Li2IrBr2Cl4 (space group P-1) / r²SCAN+D3(BJ) / unit cell volume (9 atoms): 193.0 Å³
wurtzite GaP (space group P63mc, #186) / GFN1-xTB (tight binding) / unit cell volume: 90.15 Å³ / number of atoms in the cell: 4 / volume per atom: 22.54 Å³
NiAs-type CrTe / vdW-DF-C09 / unit cell volume: 89.03 Å³ / number of atoms in the cell: 4
Dy3Zr7Cr3As3 (space group P-62m) / DFT (PBE) / unit cell volume (16 atoms): 341.4 Å³
tetragonal MgTaPt2 (space group P4/mmm, #123) / DFT (r2SCAN) / unit cell volume: 63.34 Å³ / number of atoms in the cell: 4 / volume per atom: 15.83 Å³
half-Heusler MnPtSn (space group F-43m) / HSEsol / unit cell volume (12 atoms): 238.0 Å³
monoclinic Hf3As4 (space group C2/m, #12) / DFT (r2SCAN) / unit cell volume: 310.4 Å³ / number of atoms in the cell: 14
K4Ag2SbBi (space group Amm2) / DFT-LDA / unit cell volume (16 atoms): 499.4 Å³ / volume per atom: 31.21 Å³